Simulation summary

## Mg2CrN3 (#36)
r2SCAN+SOC results
spin contribution to the magnetization: 0.17 T

## Co2Al (#63)
r2SCAN+SOC results
spin contribution to the magnetization: 0.97 T

## CrFe14Ir (#65)
r2SCAN+SOC results
spin contribution to the magnetization: 2.12 T

## TiMnCo2Ir2In2 (P-4m2)
r2SCAN+SOC results
spin contribution to the magnetization: 0.54 T

## Sr2MnPt3Sn4 (#115)
r2SCAN+SOC results
spin contribution to the magnetization: 0.19 T

## Cr3SeBr7 (P3m1)
r2SCAN+SOC results
spin contribution to the magnetization: 0.37 T

## Mn2Co4Ga2C (I4/mmm)
r2SCAN+SOC results
spin contribution to the magnetization: 1.15 T

## YCo4Si2 (P42/mnm)
r2SCAN+SOC results
spin contribution to the magnetization: 0.70 T

## Sc5Co4Pt (#123)
r2SCAN+SOC results
spin contribution to the magnetization: 0.09 T

## Ni3CoS4 (#215)
r2SCAN+SOC results
spin contribution to the magnetization: 0.13 T

## Nb2MnCo9 (#123)
r2SCAN+SOC results
spin contribution to the magnetization: 1.08 T

## FePt5Cu2 (#139)
r2SCAN+SOC results
spin contribution to the magnetization: 0.54 T

## BaSr2Cr2O8 (#5)
r2SCAN+SOC results
spin contribution to the magnetization: 0.13 T

## CrRhGa2 (#225)
r2SCAN+SOC results
spin contribution to the magnetization: 0.71 T

## TaFeRhPt (#47)
r2SCAN+SOC results
spin contribution to the magnetization: 0.39 T

## Co7Pd (#187)
r2SCAN+SOC results
spin contribution to the magnetization: 1.69 T